Calculated properties

formula & symmetry & theory & result \\
\hline
LaYRh4Sn2 & P-6m2 & DFT-r2SCAN & cell volume 161.4 Å³; number of formula units Z 1 \\
Cs2TeO3 & P-3 & r2SCANh & volume of the conventional unit cell 317.8 Å³; number of atoms in the cell 12 \\
Hf4Ag3Au5 & I4mm & DFT-PBEsol & unit cell volume 435.5 Å³; number of atoms in the cell 24; volume per atom 18.15 Å³ \\
Ca2MgS3 & Cc & MACE-MPA-0 (machine-learned potential) & conventional cell volume 683.8 Å³; number of atoms in the cell 24 \\
Zr8Fe3Ni & P422 & mBEEF & volume of the conventional unit cell (12 atoms) 220.2 Å³ \\
AlVTe2O8 & P21/c & r2SCAN+U+rVV10 & unit-cell volume 608.2 Å³; number of atoms in the cell 48 \\
α-GaPO4 & P3121 & DFT-PBEsol & volume of the conventional unit cell 233.1 Å³; number of formula units Z 3 \\
BaCuScSe3 & P21/m & DFT-PBEsol & unit cell volume (Z = 2) 288.8 Å³ \\
RbCuMnI4 & I-4 & r2SCAN+U & volume of the conventional unit cell 603.3 Å³; number of formula units Z 2; volume per atom 43.09 Å³ \\
HgGa2O4 & Fd-3m & r2SCAN+rVV10 & cell volume V (56 atoms) 651.3 Å³; volume per atom 11.63 Å³ \\
Tm2Rh3Ge5 & C2/c & DFT-r2SCAN & unit-cell volume 696.4 Å³; number of formula units Z 4; volume per atom 17.41 Å³ \\
RbRa2IO6 & R-3 & DFT-r2SCAN & unit cell volume (hexagonal axes) 533.4 Å³; number of atoms in the cell 30 \\
Sn2SeTe & Pmn21 & r2SCAN+rVV10 & unit cell volume (8 atoms) 238.9 Å³; volume per atom 29.86 Å³ \\
KH2PO3Te & Cm & PET-MAD-S 1.6 (machine-learned potential) & cell volume (16 atoms) 267.0 Å³ \\
Mg3Sc3Zn2Al & P-62m & HSEsol & unit cell volume (9 atoms) 178.4 Å³; volume per atom 19.82 Å³ \\
Ba4PbTe5 & I4/mmm & rev-vdW-DF2 & cell volume V (Z = 2) 841.2 Å³ \\
Pd2InBi3 & Amm2 & DFT-PBEsol & unit cell volume (12 atoms) 291.0 Å³ \\
NaHf3N4 & Pm-3m & DFT-r2SCAN & unit cell volume (Z = 1) 91.60 Å³ \\
W2B3 & Imm2 & SevenNet-l3i5 (machine-learned potential) & unit-cell volume 98.78 Å³; number of formula units Z 2 \\
LaMoN3H2 & P4mm & DFT-r2SCAN & conventional cell volume 73.85 Å³; number of atoms in the cell 7 \\
InB3Sb2As2 & Amm2 & optB88-vdW & unit cell volume (16 atoms) 320.2 Å³ \\
Rb2AgBi & Cmcm & r2SCAN+rVV10 & conventional cell volume 614.9 Å³; number of formula units Z 4 \\
CaLaCu2Ge4 & Amm2 & DFT-r2SCAN & unit cell volume (Z = 2) 314.4 Å³ \\
Ni27Bi15S16 & P1 & DFT-r2SCAN & unit cell volume (58 atoms) 1026 Å³ \\